[the RPA on a reaction (on r2SCAN's orbitals, with some energies from r2SCAN+U)] monoclinic MnAlF7 [C2, #5], reaction: cathode_Li (remark: from its rivals and with the correction of another form of a product): mean voltage with Li down to 1.5 V by the RPA = 3.55 V